Simulation summary

cubic Ba$_{2}$Pd$_{6}$InB (barium palladium indium boride) (Fm$\bar{3}$m, No. 225) / r2SCAN / magnetic moment: 0.00 μB per formula unit
triclinic RbBa$_{2}$Sr$_{2}$BiCu$_{2}$O$_{8}$ (P$\bar{1}$, No. 2) / r2SCAN / magnetic moment: 0.00 μB per formula unit
Bi3Se2S2 (C2/m) / r²SCAN+rVV10 / magnetic moment: 0.00 μB per formula unit
monoclinic I$_{2}$O$_{5}$ (Cm, No. 8) / r2SCAN / magnetic moment: 0.00 μB per formula unit